First-principles data

Formula; Symmetry; Functional; Remark; Result
FeNiCu2; I-4m2; TASK; another spin order may be lower; net magnetic moment 3.99 μB per formula unit
RhCo2Al3; P4/mmm; AM05; -; magnetic moment 0.00 μB per formula unit
La2Ru2Al; C2/c; DFT-r2SCAN; -; total spin moment 0.00 μB/formula unit
V2F7; P2/c; r²SCAN+D4; -; M_tot 0.00 μB per formula unit
Ta2MoC3; P63/mmc; DFT-r2SCAN; -; total spin moment per formula unit 0.00 μB
HoGaO3; P63cm; DFT-r2SCAN; 4f moments left out; total magnetic moment per formula unit 0.00 μB
Nb2MoB6; R-3m; DFT-r2SCAN; -; magnetic moment 0.00 μB/formula unit
SrMo2O4; I41/amd; r²SCAN+U; -; net magnetic moment 0.00 μB per formula unit
Fe3MnSi4; R3; DFT-PBEsol; -; magnetic moment 0.86 μB per formula unit
SrTc2As2; I4/mmm; r²SCAN+rVV10; the magnetic order is undecided; M_tot 1.76 μB per formula unit
rhenium trichloride; R32; r²SCAN+rVV10; -; magnetic moment 0.00 μB/formula unit
MnCo5Pt2; I4/mmm; AM05; another spin order may be lower; total spin moment 12.64 μB/formula unit
Hf4In3C2; P-6m2; DFT-r2SCAN; -; net magnetic moment per f.u. 0.00 μ_B
Mn2IrCo2PdAl2; Imma; DFT-r2SCAN; another spin order may be lower; magnetic moment per formula unit 9.36 μB
BaFe2Se3; Pnma; revPBE+D3; in its own antiferromagnetic order; net moment per formula unit 0.00 μB
zinc-blende GeSi; F-43m; DFT-HSE06; -; net moment 0.00 μB/formula unit